r2SCAN predicts that Mn2PdN (Pmmn) has a formation energy relative to the convex hull of 71 meV/atom, an energy of cohesion of 4.33 eV atom⁻¹, a DOS(E_F) of 0.28 per eV per atom, a γ_band of 2.64 mJ/(mol K²) and a theoretical density of 7.82 g/cm^3.
r2SCAN gives Ca5 Ga3 (No. 140) a vibrational entropy at 50 K of 40.0 J/(mol K), a vibrational entropy at 100 K of 121.6 J/(mol K), a vibrational entropy at 200 K of 240.8 J/(mol K), a vibrational entropy at 298 K of 316.0 J/(mol K), a vibrational entropy at 600 K of 452.8 J/(mol K) and a vibrational entropy at 1000 K of 554.4 J/(mol K).
PBEsol+DMFT predicts that B1 Sb2 Ti2 Zr4 (No. 38) has a coefficient of the T-linear term in the electronic heat capacity of 7.569 mJ/(mol K²).
PBEsol+DMFT predicts that Ti3Mo3Ge2Si (P-62m) (-1% uniaxial strain along [0001]) has a coefficient of the T-linear term in the electronic heat capacity of 20.250 mJ/(mol K²).